Computed values

Task: estimate the DFT (r2SCAN) result for AlNi2MgY8 (Imm2, no. 44).
Answer: energy above the convex hull 0.0 meV per atom, atomization energy per atom 4.22 eV atom⁻¹, density of states at the Fermi level 0.91 per eV per atom, bare linear specific-heat coefficient γb 25.9 mJ/(mol K²) and density ρ 4.69 g/cc

Task: estimate the DFT (r2SCAN) result for Ba2Zn3In4Ga (P-4m2).
Answer: energy above the convex hull 38 meV per atom, atomization energy per atom 2.52 eV atom⁻¹, density of states at the Fermi level 0.34 per eV per atom, bare linear specific-heat coefficient γb 8.1 mJ/(mol K²) and density ρ 6.48 g/cc

Q: What does r²SCAN+DMFT at 600 K with a fixed double counting give for FeCo7 (Fm-3m)?
A: The DMFT magnetic-ion character of the band-edge states (lesser of the two edge values, 0 if there is no gap or a broad band defines it) is 0.00 % and the electronic heat capacity coefficient by DMFT is 84.8 mJ/(mol K²).

Q: What does DFT (r2SCAN) give for AuRuBaP (P4/nmm, no. 129)?
A: The energy above the convex hull is 83 meV per atom, the atomization energy per atom is 4.69 eV atom⁻¹, the density of states at the Fermi level is 0.36 per eV per atom, the bare linear specific-heat coefficient γb is 3.36 mJ/(mol K²), the density ρ is 8.45 g/cc and the formation enthalpy with spin-orbit coupling is -0.895 eV atom⁻¹.